Calculated properties

PtSe2 (0001) deposited on LaSeF (0001) was studied in r²SCAN+rVV10 (remark: this method failed a lab check: work of separation), where its work of separation W_sep equals 0.21 J/m².
Within r²SCAN+rVV10, K (100) deposited on LiBr (100) (remark: this method failed a lab check: work of separation) is found to have a work of separation W_sep of 0.108 J/m².
Within r²SCAN+rVV10, Cc Cu2SnS3(010) on Pm-3m Na3OCl(110) is found to have a work of separation W_sep of 0.976 J/m², a shortest interatomic distance across the interface of 1.96 Å and an interface dipole potential of 2.36 eV.
Within r²SCAN+rVV10, AcH2 (111) deposited on GeS (001) (remark: this method failed a lab check: work of separation) is found to have a work of separation W_sep of 1.06 J/m².
P63/mmc Mg(10-11) on F-43m SiC(110) was studied in r²SCAN+rVV10 (remark: this method failed a lab check: work of separation), where its work of separation W_sep equals 2.30 J/m².
ScAlN2 (010) [wurtzite (10-10)] deposited on SnO2 (100) was studied in r²SCAN+rVV10, where its work of separation W_sep equals 3.27 J/m², its shortest interatomic distance across the interface equals 2.18 Å and its interface dipole potential equals -3.08 eV.
Within r²SCAN+rVV10, V5Si3 (100) deposited on Ca4As2O (001) (remark: this method failed a lab check: work of separation) is found to have a work of separation W_sep of 1.90 J/m².
Within r²SCAN+rVV10, KMgH3 (110) deposited on hexagonal MoS2 (0001) is found to have a work of separation W_sep of 0.247 J/m², a shortest interatomic distance across the interface of 2.70 Å and an interface dipole potential of -0.0772 eV.
the Au (001)/V-terminated V3Si (001) interface was studied in r²SCAN+rVV10, where its work of separation W_sep equals 3.64 J/m², its adhesion energy Wad (capped at twice the metal's surface energy) equals 2.79 J/m², its contact angle equals 0 deg and its equilibrium interface separation deq equals 1.17 Å.
hexagonal MoS2 (0001) deposited on SrMoO4 (101) was studied in r²SCAN+rVV10, where its work of separation W_sep equals 0.327 J/m², its shortest interatomic distance across the interface equals 2.85 Å and its interface dipole potential equals 0.162 eV.
trigonal La2O3 (0001) deposited on WSe2 (0001) was studied in r²SCAN+rVV10, where its work of separation W_sep equals 0.35 J/m², its shortest interatomic distance across the interface equals 3.13 Å and its interface dipole potential equals 0.01 eV.
Within r²SCAN+rVV10, I4/mmm Ba4Sb2O(101) on C2/c Al2Ge2O7(11-1) is found to have a work of separation W_sep of 1.13 J/m², a shortest interatomic distance across the interface of 1.76 Å and an interface dipole potential of -2.63 eV.